GGA-PBE run on hexagonal PbSiC2 (P63mc) finished: unit cell volume (8 atoms) = 114.9 Å³